Computed values

Pb₃Ge₅S₃Se₅, two-dimensional crystal / PBE / hole effective mass (harmonic mean over directions): 0.321 m₀
AlBN₂ (P4̄m2) / PBEsol (remark: doubtful) / hole effective mass (harmonic mean over directions): 0.878 m₀